DFT results

MnGa4N5 (space group #82) was studied in DFT (PBE), where its total spin moment equals 4.0 μB per formula unit.
Ni3TeO8 (space group P2) was studied in r²SCAN+U, where its net moment per formula unit equals 4.00 μB.
Hf2Sb (space group #139) was studied in r2SCAN meta-GGA, where its total magnetic moment per formula unit equals 0.00 μB.
Ti5AlSb3 (space group Pnma) was studied in r2SCAN meta-GGA, where its magnetic moment per formula unit equals 0.00 μB.
Within r²SCAN+rVV10, Pd9As8 (space group #225) is found to have a total spin moment of 0.00 μB per formula unit.
Within HSE06 hybrid DFT, PtGeS (space group #29) is found to have a net moment of 0.00 μB per formula unit.
VTe4 (space group #125) was studied in rVV10 (remark: other calculations of this phase find no net moment), where its net moment equals 1.14 μB per formula unit.
Zr2GeN4 (space group #122) was studied in r2SCAN meta-GGA, where its total magnetic moment equals 0.00 μB per formula unit.